Compound & Symmetry & Theory & Result \\
\hline
Sr7Tl6Br2 & Cmmm & r2SCAN+rVV10 & magnetic moment per formula unit 0.00 μB \\
eta-Hf$_{3}$N$_{2}$ & R$\bar{3}$m & DFT-r2SCAN & total spin moment 0.00 μB/formula unit \\
CdPtCs$_{2}$ & P$\bar{3}$m1 & DFT-PBEsol & net magnetic moment 0.00 μB/formula unit \\
MnS$_{2}$ & I$\bar{4}$2d & r2SCAN+rVV10 & total spin moment 3.0 μB per formula unit \\
GaMg$_{2}$SbO$_{6}$ & R3 & DFT-HSE06 & total magnetic moment per formula unit 0.00 μB \\
CuCs$_{2}$Cl$_{4}$ & Pnma & PBE0 & magnetic moment 1.00 μB/formula unit \\
Au$_{4}$La$_{2}$K & I4/mmm & DFT-r2SCAN & total spin moment 0.00 μB/formula unit \\
Cu2Cd2O5 & Pna21 & DFT-r2SCAN & magnetic moment 0.00 μB/formula unit \\